Calculated properties

| compound | symmetry | case | theory | remark | result |
|---|---|---|---|---|---|
| Pm-3n W(110) on Pm-3m SrZrO3(110) | - | - | r²SCAN+rVV10 | this method failed a lab check: work of separation | interfacial work of separation 1.94 J/m^2 |
| ordered Hf<sub>0.5</sub>Ti<sub>0.5</sub>Se<sub>2</sub> | No. 5 | - | PBEsol+DMFT | - | long-time d-shell moment in the paramagnet (maximum over sites) 0.051 μ_B; largest instantaneous d-shell magnetic moment 1.454 μ_B |
| chalcopyrite CuBSe<sub>2</sub> | - | -3% uniaxial strain along [001] | DFT-r2SCAN | - | V/N 16.8 Å³ per atom |
| BiGaCrO<sub>6</sub> | No. 102 | - | DFT-r2SCAN | - | antiferromagnetic transition temperature 19 K; MFA critical temperature T<sub>c</sub> 33 K; Weiss constant θ -67 K; spin wave (SW) bandwidth W<sub>SW</sub> 11 meV; maximum magnon propagation speed 6.2 km s⁻¹; minimum spin-wave velocity 2.6 km s⁻¹ |
| AsSF | No. 11 | F antisite on the S site | r²SCAN+rVV10 with HSE06 band edges | - | unpaired-electron count n<sub>unp</sub> at a net charge of +1 0.00; unpaired-electron count n<sub>unp</sub> at a net charge of 0 1; unpaired-electron count n<sub>unp</sub> at a net charge of -1 0.00 |
| V<sub>4</sub>O<sub>7</sub>F<sub>5</sub> | No. 1 | - | r²SCAN+U | - | incompressibility 27 GPa |
| MnAl2Si | P63/mmc | (10-11) surface, ending in Al over Al | DFT-r2SCAN | - | work function 3.89 eV |
| Rb2AuCl | Cmcm | - | DFT-PBEsol | doubtful: the gap is so narrow that the bands may be inverted | orientationally averaged effective hole mass (harmonic average) 0.693 m₀ |
| CeBeH5 | Imm2 | - | DFT-HSE06 | - | theoretical E<sub>gap</sub> 0.00 eV |
| Ba2IrZnN | P4/mmm | -2% uniaxial strain along [110] | N12 | - | lowest optical-branch frequency at the BZ center (negative for an imaginary mode) -43.53 cm⁻¹ |
| Na<sub>3</sub>MoBr<sub>7</sub> | No. 8 | - | r²SCAN+U+rVV10 | - | energy above the convex hull 105 meV per atom; ρ<sub>calc</sub> 3.33 g/cm³ |
| Si2Se | - | neutral Si-on-Se antisite in a sheet, 24-atom cell | SCAN | - | E<sub>vac</sub> − E<sub>VBM</sub> 5.17 eV |
| SbO(PO<sub>4</sub>) | No. 15 | - | diffusion Monte Carlo on cohesion (with LDA's fixed nodes, against r²SCAN+rVV10) | - | DMC correction to the cohesive energy -0.07 eV atom⁻¹ |
| Mn2FePt8 | C2/m | - | DFT-r2SCAN | - | Mn 3d partial density of states at the Fermi level per eV per Mn atom 0.27; Fe 3d partial density of states at the Fermi level per eV per Fe atom 0.95; Pt 5d partial density of states at the Fermi level per eV per Pt atom 0.75 |
| pyrochlore Nd<sub>2</sub>Pt<sub>2</sub>O<sub>7</sub> | - | valence-band holes | DFT-HSE06 | - | Seebeck coefficient α for a doping density of 1e+18/cm³ at 300 K 705 μV/K; Seebeck coefficient α for a doping density of 1e+19/cm³ at 300 K 507 μV/K; Seebeck coefficient α for a doping density of 1e+20/cm³ at 300 K 310 μV/K; Seebeck coefficient α for a doping density of 1e+21/cm³ at 300 K 126 μV/K |
| Cu<sub>7</sub>Ag | No. 187 | +0.75% biaxial strain in the (10-10) plane | EAM (force field) | - | strain-induced change in total energy 0.791 meV per atom; average in-plane stress (σ<sub>xx</sub> + σ<sub>yy</sub>)/2 (tensile > 0) 1.327 GPa |